Simulation summary

When NiAs-type PtSn [P63/mmc] (at 6 GPa) is calculated with optB88-vdW, the wavenumber of the lowest-lying optical phonon at the Brillouin zone centre (negative if imaginary) is 76.34 cm^-1. We ran r²SCAN+rVV10 on ThCr2Si2-type BaNi₂As₂ and found that its magnetic moment is 0.0 μB/atom. We ran r²SCAN on Pd₃Bi₂S₂ [No. 12] and found that its magnetic moment is 0.0 μB/atom. We ran HSE06 on ordered GaSe₀.₂₅S₀.₇₅ [No. 160] and found that its calculated energy band gap is 2.3 eV. When CrNiB [No. 62] (non-spin-polarized) is calculated with r²SCAN, the mean atomic volume is 9 Å3/atom. When ZnS (phase not stated) is measured, the cohesive energy is 145 kcal/mol, or 3.14 eV per atom (thermochemical cycle). When ZnS (wurtzite, P63mc) is measured, the density is 4.1 g/cm³ (synthetic). We ran r²SCAN on 8H-ZnS [No. 186] and found that its ρ is 4.13 g/cc, its E_compound − E_competing phases is -599 meV atom⁻¹ and its E_coh per atom is 3.19 eV atom⁻¹. When WCoP₂ [No. 194] is calculated with PBEsol with the coupling to phonons, the electronic specific heat coefficient γ is 6.38 mJ/(mol K²). When LuAgZnTe3 [R3m] is calculated with HSE06, the calculated direct band gap is 2.08 eV. We ran RPBE on TiMoN [No. 156] and found that its resistivity–mean free path product in the basal plane is 11.76 10⁻¹⁶ Ω m² and its product of resistivity and electron mean free path along the c direction is 10.74 10⁻¹⁶ Ω m². We ran PBE+U on NaLiMn₄O₈ [No. 59] and found that its largest local spin magnetic moment μ_spin is 3.880 μ_B. When Pd₃In [No. 221] is calculated with r²SCAN, the mean atomic volume is 16 Å3/atom. When Lu₂BiO₂ [No. 139] is calculated with r²SCAN+rVV10, the minimum plasma energy over polarizations is 0.31 eV, the solar absorptance αs (flat surface) is 45 %, the Q_LSP (−ε′/ε″) at 633 nm is 0.00, the power reflection coefficient at 633 nm is 65 %, the visible light transmittance of a film 10 nm thick is 95 % and the reflectivity difference ΔR between polarisations at λ = 633 nm is 63 points.